First-principles data

Formula	Symmetry	Method	Absolute difference between majority- and minority-spin VBM energies [eV]	Energy separation between the spin-up and spin-down conduction band minima [eV]
Li2VF6	P42/mnm	r2SCAN+U	2.32	0.79